[r2SCAN meta-GGA] Sc6Ru5Sn [Immm] (remark: metallic, and in good metals electrons carry most of the heat): bulk over shear modulus = 2.18, longitudinal sound speed = 5.57 km/s, transverse sound speed = 2.97 km/s, mean sound speed = 3.32 km/s, Debye temperature = 383 K, minimum lattice thermal conductivity = 0.96 W/(m K)
[r²SCAN+rVV10] Sr3AlAs3 [Cmce]: bulk over shear modulus = 1.80, longitudinal sound speed = 4.42 km/s, transverse sound speed = 2.49 km/s, mean sound speed = 2.77 km/s, Debye temperature = 270 K, minimum lattice thermal conductivity = 0.56 W/(m K)
[r2SCAN meta-GGA] Al4BaCaO8 [P-31m, No. 162]: bulk over shear modulus = 1.86, longitudinal sound speed = 7.12 km/s, transverse sound speed = 3.99 km/s, mean sound speed = 4.44 km/s, Debye temperature = 565 K, minimum lattice thermal conductivity = 1.5 W/(m K)
[r2SCAN meta-GGA] AgGaIn2 [Amm2, No. 38] (remark: metallic, and in good metals electrons carry most of the heat): bulk over shear modulus = 4.07, longitudinal sound speed = 3.00 km/s, transverse sound speed = 1.29 km/s, mean sound speed = 1.46 km/s, Debye temperature = 155 K, minimum lattice thermal conductivity = 0.40 W/(m K)